First-principles data

Calculations on Nb3AsP2 in Cm with r2SCAN yield a cell volume of 395.2 Å³ and a number of atoms in the cell of 24.
With SevenNet-0 (machine-learned potential), we obtain for cubic GeTe in Fm-3m a unit-cell volume of 216.9 Å³ and a number of atoms in the cell of 8.
With MACE-MPA-0 (machine-learned potential), we obtain for CuHg$_2$GaTeS$_3$ in P1 a volume of the conventional unit cell of 201.1 Å³ and a number of atoms in the cell of 8.
With HSE06, we obtain for VO2F in P3121 a unit cell volume of 150.0 Å³ and a number of formula units Z of 3.